First-principles data

In2AlAs3 (No. 119), interstitial As by r²SCAN+rVV10 with HSE06 band edges -> trap level Et − Ev (2+/1+) 0.10 eV, trap depth Ec − Et (2+/1+) 1.02 eV, trap level Et − Ev (1+/0) 0.45 eV, trap depth Ec − Et (1+/0) 0.67 eV
alpha-quartz SiO2 (No. 154), S–Zr defect pair (S_O–Zr_Si) by PBE0 (remark: S_O–Zr_Si(+3) may not be converged; the host may rearrange around S_O–Zr_Si(+2)) -> trap level Et − Ev (3+/2+) 0.88 eV
Ba3CdTa2O9 (No. 164), Ni-for-Ta substitution by r²SCAN with HSE06 band edges -> trap level Et − Ev (2-/3-) 2.62 eV, trap depth Ec − Et (2-/3-) 2.48 eV
Ba2P2S6 (P21/c), Br on S's site, site 4e at 0.31 0.53 0.25 by HSE06 (remark: further charges may be stable) -> trap level Et − Ev (1+/1-) 2.16 eV, trap depth Ec − Et (1+/1-) 2.14 eV
Zn3Mo2O9 (No. 11), H interstitial defect by r²SCAN with HSE06 band edges -> trap level Et − Ev (1+/0) 3.38 eV, trap depth Ec − Et (1+/0) 1.11 eV, trap level Et − Ev (0/1-) 3.65 eV, trap depth Ec − Et (0/1-) 0.84 eV
4H-SiC (P63mc), Cd on C's site, site 2b at 1/3 2/3 0.44 by HSE06 (remark: further charges may be stable) -> trap level Et − Ev (0/1-) 2.62 eV, trap depth Ec − Et (0/1-) 0.52 eV, trap level Et − Ev (1-/2-) 3.04 eV, trap depth Ec − Et (1-/2-) 0.10 eV
ilmenite-type TiSnO3, H interstitial defect by DD-RSH-CAM -> trap level Et − Ev (1+/0) 1.54 eV, trap level Et − Ev (0/1-) 2.06 eV
beta-Si3N4, P–vacancy defect pair (P_Si–V_Si) by r²SCAN (remark: the host may rearrange around P_Si–v_Si(0); the host may rearrange around P_Si–v_Si(-1); P_Si–v_Si can rearrange into a lower defect) -> trap level Et − Ev (0/1-) 0.70 eV
BaCu2Se2 (No. 62), H interstitial defect by HSE06 -> trap level Et − Ev (1+/0) 0.51 eV, trap depth Ec − Et (1+/0) 1.18 eV, trap level Et − Ev (0/1-) 0.66 eV, trap depth Ec − Et (0/1-) 1.03 eV
stannite CuZn2GaSe4 (No. 121), Ga on the Zn site by HSE06 -> trap level Et − Ev (1+/0) 1.78 eV, trap depth Ec − Et (1+/0) 0.02 eV
HgCdTe2 (Pmn21), N on Te's site, site 2a at 0 0.42 0.87 by HSE06 -> trap level Et − Ev (0/1-) 0.04 eV, trap depth Ec − Et (0/1-) 0.68 eV
MgO (No. 225), Al–vacancy defect pair (Al_Mg–V_Mg) by PBE0 -> trap level Et − Ev (2+/1+) 0.39 eV, trap level Et − Ev (1+/0) 0.83 eV, trap level Et − Ev (0/1-) 1.11 eV
ordered Mg0.25Cd0.5Zn0.25O (No. 74), Li-for-Zn substitution by DD-RSH-CAM (remark: further charges may be stable) -> trap level Et − Ev (1+/1-) 0.73 eV, trap depth Ec − Et (1+/1-) 2.17 eV
amorphous In2O3, W on In's site, mean over sites by HSE06 (remark: this method failed its lab check; a learned potential made the glass; only 2 of 5 sites gave a value) -> trap level Et − Ev (3+/2+) 2.46 eV, trap depth Ec − Et (3+/2+) -0.31 eV
ordered AgIn0.5Ga0.5Se2 (No. 82), H interstitial defect by r²SCAN+rVV10 with HSE06 band edges (remark: further charges may be stable) -> trap level Et − Ev (1+/1-) 1.17 eV, trap depth Ec − Et (1+/1-) 0.01 eV
Y3InO6 (No. 148), N-for-O substitution, crystallographic site 18f, atomic coordinates (0.03, 0.21, 0.4) by HSE06 -> trap level Et − Ev (2+/0) 1.54 eV, trap depth Ec − Et (2+/0) 3.67 eV, trap level Et − Ev (0/1-) 2.27 eV, trap depth Ec − Et (0/1-) 2.93 eV